r2SCAN+rVV10 predicts that monolayer MoTe2 on Y(10-10) (remark: the sheet didn't stay whole) has an ideal work of separation (unrelaxed) of 1.76 J/m2, an interlayer spacing at the contact of 2.35 Å, a contact work function of 3.45 eV and a vacuum-level shift ΔE_vac upon sheet adsorption of 0.949 eV. r2SCAN+rVV10 predicts that RbHg3Br7 in C2/m has an intralayer electron effective mass of 0.35 m_e, a me* (DOS) of 0.48 m_e, an effective density of states in the conduction band at 300 K of 8.3e+18 per cm³, a CB1–CB2 separation of 1.11 eV, a hole eff. mass of 1.7 m_e and an effective hole mass in the layer plane of 2.4 m_e. HSE06 gives Co4As4SeS3 in R3, rhombohedral an enthalpy of formation of -0.46 eV per atom. r2SCAN+rVV10 gives Tl2U2HfTe6 in C2/m a thallium electric field gradient (Vzz) of -3.38 ×10²¹ V/m², a η of the EFG at Tl of 0.22, a hafnium electric field gradient (Vzz) of -5.81 ×10²¹ V/m², a η of the EFG at Hf of 0.29, a modulus of the hafnium nuclear quadrupole coupling e²Qq/h of 474 MHz and a highest zero-field quadrupole resonance frequency of the Hf nuclei of 101 MHz. r2SCAN predicts that PbO2 in I41/amd, tetragonal (300 K) has an a-axis κph within one 100 nm crystallite of 4.7 W/(m·K), a lattice thermal conductivity along the b axis within a single 100 nm grain of 4.7 W/(m·K) and a κL along c in a single 100 nm grain of 2.2 W/(m·K). r2SCAN shifted to the HSE06 gap gives RbInHfF6 in P-31c a threshold energy for direct absorption of 1 per micrometer of 3.27 eV, a calculated absorption onset energy minus bandgap of 0.00 eV, a threshold energy for direct absorption of 10 per micrometer of 3.45 eV, a direct contribution to the absorption coefficient at 589 nm of 0.00 per μm and a theoretical maximum power conversion efficiency of a 0.5 μm thick solar cell from direct absorption of 2.4 %. r2SCAN gives La47Ni15ZnC in Cm an average volume per atom of 30.1 Å³/atom. r2SCAN+rVV10 predicts that AgInP2Se6 in P-31c, trigonal has a stiffness coefficient c11 of 84.6 GPa, a stiffness coefficient c12 of 32.5 GPa, a stiffness coefficient c13 of 10.3 GPa, a stiffness coefficient c33 of 30.8 GPa, a stiffness coefficient c44 of 9.4 GPa and a stiffness coefficient c15 of -2.9 GPa. r2SCAN+rVV10 gives the ZrBi(010) surface in Cmcm, orthorhombic a specific surface energy of 0.89 J/m2. a dielectric-dependent hybrid with spin–orbit coupling gives the interface of PbZr0.5Ti0.5O3 with LaGa0.5In0.5O3, (001) orientation, at the in-plane lattice constant of PrScO3 (remark: this method failed a lab check: barrier for electrons) a conduction band lineup (second layer measured from the first layer) of 1.035 eV. r2SCAN predicts that VMo2S4 in C2/m (remark: has imaginary modes; may be too low, without LO-TO splitting) has a frequency of the highest phonon mode of 429 1/cm. r2SCAN gives Sc2SbTe in R-3m, rhombohedral an enthalpy of formation of -1.23 eV per atom.